First-principles data

DFT-r2SCAN predicts that AuSn4 (I4_1/a) has a DOS within ~0.2 eV of EF of 0.478 states/eV per atom and a total energy with respect to the Ccce structure of 46.91 meV atom⁻¹.